Simulation summary

With r2SCAN+D4, we obtain for W₂O₅Cl₂ (Fmm2, No. 42) a magnetic moment of 0.00 μB per formula unit. With r2SCAN, we obtain for Sr₃Cu₄Sb₄ (C2/m, No. 12) a magnetic moment of 0.00 μB per formula unit. With r2SCAN, we obtain for Sc₂GaTe (P2₁/m, No. 11) a magnetic moment of 0.00 μB per formula unit. Calculations on Rb₃TaCl₇ (P4/mbm, No. 127) with r2SCAN+rVV10 yield a magnetic moment of 1.00 μB per formula unit. With r2SCAN, we obtain for Y3AmS6 (P21/m) a magnetic moment of 6.0 μB per formula unit. With r2SCAN, we obtain for K6TiV2F18 (P-3m1) (remark: another spin order may be lower) a magnetic moment of 2.00 μB per formula unit. Calculations on TaNbMo₂Co₁₂ (P6̄m2, No. 187) with LAK (remark: doubtful; another spin order may be lower) yield a magnetic moment of 7.96 μB per formula unit. With r2SCAN+rVV10, we obtain for Ba₄AuHgSb₂ (P4/mmm, No. 123) a magnetic moment of 0.00 μB per formula unit. With HSE06, we obtain for Lu₂Si₂O₇ (P4₁2₁2, No. 92) a magnetic moment of 0.00 μB per formula unit. With PBE+U, we obtain for NaMn₂InS₄ (I4̄2m, No. 121) a magnetic moment of 0.00 μB per formula unit. Calculations on HfVN2 (I41/amd) with r2SCAN+rVV10 (remark: not the ground state) yield a magnetic moment of 2.25 μB per formula unit. Calculations on Mn2Fe3Pt2Ni (Pmm2) with PBEsol (remark: not the ground state; doubtful: it relaxed to a cell whose proportions differ from the given one's by over 8%) yield a magnetic moment of 14.91 μB per formula unit. Calculations on NaBF₄ (P6₄22, No. 181) with PBE yield a magnetic moment of 0.00 μB per formula unit. Calculations on Ti₆MnGe (P4̄, No. 81) with r2SCAN yield a magnetic moment of 0.6 μB per formula unit. With r2SCAN+rVV10, we obtain for KBiP2S6 (P21) a magnetic moment of 0.00 μB per formula unit. Calculations on NiPt₄Cu (P4/mmm, No. 123) with r2SCAN yield a magnetic moment of 1.9 μB per formula unit.